Task: estimate the DFT (r2SCAN) result for the zirconium bismuth nitride Zr2BiN in P63/mmc.
Answer: rigidity modulus 58 GPa and Young's modulus E 153 GPa

Q: What does HSE06+D3 give for a 2D form of silver cobalt chloride AgCoCl3 in Cmc21 (number of layers: 1) (remark: not the ground state)?
A: The energy of cleavage is 0.15 J m⁻².

Q: What does r²SCAN+rVV10 give for the gallium aluminum sulfide GaAlS3 in P-3m1?
A: The crystallographic density Dx is 3.21 g cm⁻³, the E_compound − E_competing phases is 25 meV per atom and the cohesive energy per atom is 4.22 eV/atom.

Q: What does HSE06+D3(BJ) give for the gold gallium telluride AuGaTe2 in P1 (under biaxial strain of +0.5% in the (001) plane)?
A: The calculated energy band gap is 0.90 eV.

Q: What does DFT (r2SCAN) give for the barium silver gold fluoride BaAgAuF6 in C2?
A: The principal EFG component Vzz at the Ag site is -15.2 ×10²¹ V/m², the ηQ(Ag) is 0.85, the principal EFG component Vzz at the Ba site is -5.53 ×10²¹ V/m², the ηQ(Ba) is 0.60, the modulus of the barium nuclear quadrupole coupling e²Qq/h is 31.6 MHz and the position of the highest-frequency peak in the barium NQR spectrum is 16.7 MHz.

Task: estimate the HSE06 with spin–orbit coupling result for holes in Ba2 O8 P2 Pd1 in C2/m.
Answer: thermopower S with 1e+18 carriers/cm³ at 300 K 751 μV K⁻¹, thermopower S with 1e+19 carriers/cm³ at 300 K 552 μV K⁻¹, thermopower S with 1e+20 carriers/cm³ at 300 K 353 μV K⁻¹ and thermopower S with 1e+21 carriers/cm³ at 300 K 147 μV K⁻¹

Task: estimate the r²SCAN with spin–orbit coupling result for the tantalum selenide TaSe3 in P21/m (remark: The undoped crystal's own electrons and holes change the coefficient by 10 μV/K or more up to 10²⁰ per cm³ at 300 K, up to 10²¹ at 600 K and up to 10²¹ at 900 K, and the second set's often at heavier doping and lower temperature too. Those values hang on the overlap, and on giving electrons and holes the same relaxation time. r2SCAN can close a real gap. HSE06 gives these bands no gap).
Answer: 300 K thermoelectric power (TEP) without doping 31 μV K⁻¹, 600 K thermoelectric power (TEP) without doping 24 μV K⁻¹ and 900 K thermoelectric power (TEP) without doping 15 μV K⁻¹

Q: What does DFT (r2SCAN) give for the palladium scandium oxide Pd2Sc2O7 in Fd-3m?
A: The calculated lowest direct bandgap is 2.14 eV.